DFT results

| Formula | Symmetry | Functional | Remark | Result |
|---|---|---|---|---|
| AgGe2As3 | Cc, #9 | r2SCAN+SOC | The undoped crystal's own electrons and holes change the coefficient by 10 μV/K or more up to 10²⁰ per cm³ at 300 K, up to 10²⁰ at 600 K and up to 10²¹ at 900 K, and the second set's often at heavier doping and lower temperature too. Those values, of which some even have their sign reversed, hang on the overlap, and on giving electrons and holes the same relaxation time. r2SCAN can close a real gap. HSE06 gives these bands no gap | intrinsic conductivity normalised by the relaxation time τ at 300 K 21 ×10¹⁸ per Ω m s; intrinsic conductivity normalised by the relaxation time τ at 600 K 24 ×10¹⁸ per Ω m s; intrinsic conductivity normalised by the relaxation time τ at 900 K 28 ×10¹⁸ per Ω m s |
| 2H-silicon | - | HSE06+SOC | - | intrinsic conductivity normalised by the relaxation time τ at 600 K 0.00076 ×10¹⁸ per Ω m s; intrinsic conductivity normalised by the relaxation time τ at 900 K 0.033 ×10¹⁸ per Ω m s |
| KSe3 | C2, #5 | r2SCAN+SOC | The undoped crystal's own electrons and holes change the coefficient by 10 μV/K or more up to 10¹⁸ per cm³ at 600 K and up to 10¹⁹ at 900 K, and the second set's often at heavier doping and lower temperature too. Those values, of which some even have their sign reversed, hang on the gap, and on giving electrons and holes the same relaxation time. r2SCAN usually makes a gap too narrow. HSE06 gives these bands a gap of 1.12 eV | intrinsic conductivity normalised by the relaxation time τ at 300 K 6.7e-06 ×10¹⁸ per Ω m s; intrinsic conductivity normalised by the relaxation time τ at 600 K 0.010 ×10¹⁸ per Ω m s; intrinsic conductivity normalised by the relaxation time τ at 900 K 0.15 ×10¹⁸ per Ω m s |
| BiCuSF2 | Cmcm, #63 | r2SCAN+SOC | - | intrinsic conductivity normalised by the relaxation time τ at 900 K 0.00047 ×10¹⁸ per Ω m s |
| CuZn2GaTe4 | I-42m, #121 | r2SCAN+SOC | The undoped crystal's own electrons and holes change the coefficient by 10 μV/K or more up to 10¹⁸ per cm³ at 900 K, and the second set's often at heavier doping and lower temperature too. Those values hang on the gap, and on giving electrons and holes the same relaxation time. r2SCAN usually makes a gap too narrow. HSE06 gives these bands a gap of 1.54 eV | intrinsic conductivity normalised by the relaxation time τ at 600 K 0.00030 ×10¹⁸ per Ω m s; intrinsic conductivity normalised by the relaxation time τ at 900 K 0.014 ×10¹⁸ per Ω m s |
| CuAu-I InAlAs2 | - | r2SCAN+SOC | - | a-axis electrical conductivity per relaxation time σ/τ of the undoped material at 600 K 3.5e-05 ×10¹⁸ per Ω m s; a-axis electrical conductivity per relaxation time σ/τ of the undoped material at 900 K 0.0032 ×10¹⁸ per Ω m s; conductivity-to-relaxation-time ratio (undoped, c direction, 600 K) 2e-05 ×10¹⁸ per Ω m s; conductivity-to-relaxation-time ratio (undoped, c direction, 900 K) 0.0018 ×10¹⁸ per Ω m s |
| CuCdAlTe3 | Cm, #8 | HSE06+SOC | - | intrinsic conductivity normalised by the scattering time τ along the axis of highest σ at 900 K 0.0015 ×10¹⁸ per Ω m s; undoped electrical conductivity normalised by relaxation time τ (second principal axis, 900 K) 0.00067 ×10¹⁸ per Ω m s; undoped electrical conductivity over relaxation time along the third principal axis at 900 K 0.00038 ×10¹⁸ per Ω m s |
| Cd4SeS3 | R3m, #160 | r2SCAN+SOC | - | a-axis electrical conductivity per relaxation time σ/τ of the undoped material at 600 K 7.8e-05 ×10¹⁸ per Ω m s; a-axis electrical conductivity per relaxation time σ/τ of the undoped material at 900 K 0.0050 ×10¹⁸ per Ω m s; conductivity-to-relaxation-time ratio (undoped, c direction, 600 K) 6.2e-05 ×10¹⁸ per Ω m s; conductivity-to-relaxation-time ratio (undoped, c direction, 900 K) 0.0041 ×10¹⁸ per Ω m s |
| SrCd2Sb2 | P-3m1, #164 | r2SCAN+SOC | The undoped crystal's own electrons and holes change the coefficient by 10 μV/K or more up to 10¹⁸ per cm³ at 300 K, up to 10¹⁹ at 600 K and up to 10¹⁹ at 900 K, and the second set's often at heavier doping and lower temperature too. Those values, of which some even have their sign reversed, hang on the gap, and on giving electrons and holes the same relaxation time. r2SCAN usually makes a gap too narrow. HSE06 gives these bands a gap of 0.40 eV | a-axis electrical conductivity per relaxation time σ/τ of the undoped material at 300 K 0.054 ×10¹⁸ per Ω m s; a-axis electrical conductivity per relaxation time σ/τ of the undoped material at 600 K 0.83 ×10¹⁸ per Ω m s; a-axis electrical conductivity per relaxation time σ/τ of the undoped material at 900 K 2.7 ×10¹⁸ per Ω m s; conductivity-to-relaxation-time ratio (undoped, c direction, 300 K) 0.0089 ×10¹⁸ per Ω m s; conductivity-to-relaxation-time ratio (undoped, c direction, 600 K) 0.18 ×10¹⁸ per Ω m s; conductivity-to-relaxation-time ratio (undoped, c direction, 900 K) 0.68 ×10¹⁸ per Ω m s |
| In2GeTe4 | I-42m, #121 | HSE06+SOC | - | a-axis electrical conductivity per relaxation time σ/τ of the undoped material at 300 K 0.011 ×10¹⁸ per Ω m s; a-axis electrical conductivity per relaxation time σ/τ of the undoped material at 600 K 0.54 ×10¹⁸ per Ω m s; a-axis electrical conductivity per relaxation time σ/τ of the undoped material at 900 K 2.5 ×10¹⁸ per Ω m s; conductivity-to-relaxation-time ratio (undoped, c direction, 300 K) 0.0080 ×10¹⁸ per Ω m s; conductivity-to-relaxation-time ratio (undoped, c direction, 600 K) 0.40 ×10¹⁸ per Ω m s; conductivity-to-relaxation-time ratio (undoped, c direction, 900 K) 1.8 ×10¹⁸ per Ω m s |
| Cu2CdSnTe2S2 | Fmm2, #42 | r2SCAN+SOC | The undoped crystal's own electrons and holes change the coefficient by 10 μV/K or more up to 10¹⁹ per cm³ at 300 K, up to 10²⁰ at 600 K and up to 10²⁰ at 900 K, and the second set's often at heavier doping and lower temperature too. Those values, of which some even have their sign reversed, hang on the gap, and on giving electrons and holes the same relaxation time. r2SCAN usually makes a gap too narrow. HSE06 gives these bands a gap of 0.53 eV | a-axis electrical conductivity per relaxation time σ/τ of the undoped material at 300 K 0.44 ×10¹⁸ per Ω m s; a-axis electrical conductivity per relaxation time σ/τ of the undoped material at 600 K 2.2 ×10¹⁸ per Ω m s; a-axis electrical conductivity per relaxation time σ/τ of the undoped material at 900 K 5.4 ×10¹⁸ per Ω m s; relaxation-time-normalized electrical conductivity of the undoped crystal parallel to the b axis at 300 K 0.27 ×10¹⁸ per Ω m s; relaxation-time-normalized electrical conductivity of the undoped crystal parallel to the b axis at 600 K 1.4 ×10¹⁸ per Ω m s; relaxation-time-normalized electrical conductivity of the undoped crystal parallel to the b axis at 900 K 3.4 ×10¹⁸ per Ω m s |
| Pd(SO4)2 | C2/m | r2SCAN+SOC | The undoped crystal's own electrons and holes change the coefficient by 10 μV/K or more up to 10¹⁸ per cm³ at 900 K, and the second set's often at heavier doping and lower temperature too. Those values hang on the gap, and on giving electrons and holes the same relaxation time. r2SCAN usually makes a gap too narrow. HSE06 gives these bands a gap of 2.83 eV; The holes are so heavy that they may hop rather than move in bands, which the calculation assumes | intrinsic conductivity normalised by the relaxation time τ at 900 K 0.00053 ×10¹⁸ per Ω m s |
| Ba3Mg2Sb4 | C2/m | HSE06+SOC | - | intrinsic conductivity normalised by the relaxation time τ at 300 K 4.0 ×10¹⁸ per Ω m s; intrinsic conductivity normalised by the relaxation time τ at 600 K 7.3 ×10¹⁸ per Ω m s; intrinsic conductivity normalised by the relaxation time τ at 900 K 10 ×10¹⁸ per Ω m s |
| Ag2GeTe2S | Cmc21, #36 | r2SCAN+SOC | The undoped crystal's own electrons and holes change the coefficient by 10 μV/K or more up to 10¹⁸ per cm³ at 300 K, up to 10¹⁹ at 600 K and up to 10²⁰ at 900 K, and the second set's often at heavier doping and lower temperature too. Those values, of which some even have their sign reversed, hang on the gap, and on giving electrons and holes the same relaxation time. r2SCAN usually makes a gap too narrow. HSE06 gives these bands a gap of 0.62 eV | conductivity-to-relaxation-time ratio (undoped, c direction, 300 K) 0.046 ×10¹⁸ per Ω m s; conductivity-to-relaxation-time ratio (undoped, c direction, 600 K) 0.68 ×10¹⁸ per Ω m s; conductivity-to-relaxation-time ratio (undoped, c direction, 900 K) 1.9 ×10¹⁸ per Ω m s |
| Cu2AuAsSe4 | I-42m | r2SCAN+SOC | The undoped crystal's own electrons and holes change the coefficient by 10 μV/K or more up to 10²¹ per cm³ at 300 K, up to 10²¹ at 600 K and up to 10²¹ at 900 K, and the second set's often at heavier doping and lower temperature too. Those values hang on the overlap, and on giving electrons and holes the same relaxation time. r2SCAN can close a real gap | intrinsic conductivity normalised by the relaxation time τ at 300 K 35 ×10¹⁸ per Ω m s; intrinsic conductivity normalised by the relaxation time τ at 600 K 38 ×10¹⁸ per Ω m s; intrinsic conductivity normalised by the relaxation time τ at 900 K 44 ×10¹⁸ per Ω m s |
| Sr3SiO | Imma, #74 | r2SCAN+SOC | The undoped crystal's own electrons and holes change the coefficient by 10 μV/K or more up to 10¹⁸ per cm³ at 600 K and up to 10¹⁹ at 900 K, and the second set's often at heavier doping and lower temperature too. Those values hang on the gap, and on giving electrons and holes the same relaxation time. r2SCAN usually makes a gap too narrow. HSE06 gives these bands a gap of 0.58 eV | conductivity-to-relaxation-time ratio (undoped, c direction, 300 K) 0.00085 ×10¹⁸ per Ω m s; conductivity-to-relaxation-time ratio (undoped, c direction, 600 K) 0.10 ×10¹⁸ per Ω m s; conductivity-to-relaxation-time ratio (undoped, c direction, 900 K) 0.66 ×10¹⁸ per Ω m s |